First-principles data

SmSI-type ClHfN (0001), Cl termination above Hf / r2SCAN+rVV10 / cleavage energy per unit area: 16.5 meV Å⁻² / azimuthally averaged tensile surface stress: 0.0 N/m
SbAsO4 (space group P21/m), (001) surface, ending in Sb over 2 O / r2SCAN+rVV10 / cleavage energy per unit area: 32.7 meV Å⁻² / azimuthally averaged tensile surface stress: 0.0 N/m
CSe2Ta2 (0001) (space group P-3m1), Se termination above Ta / r2SCAN+rVV10 / cleavage energy per unit area: 26.0 meV Å⁻² / azimuthally averaged tensile surface stress: 0.0 N/m
H2O14PdS4 (100) (space group P21/c), H termination above O / r2SCAN+rVV10 / cleavage energy per unit area: 28.8 meV Å⁻² / azimuthally averaged tensile surface stress: -0.1 N/m